First-principles data

We ran r2SCAN+U on monoclinic NaMo₂(PO₄)₃ [C2] and found that its mean on site force constant (Na) is 39 N/m, its mean on site force constant (Mo) is 496 N/m, its mean on site force constant (P) is 980 N/m and its mean on site force constant (O) is 348 N/m.